First-principles data

1. hexagonal Ti₆PtAl₂ intermetallic (space group P6̄2m): r²SCAN unit-cell volume 151.1 Å³, number of atoms in the cell 9, volume per atom 16.79 Å³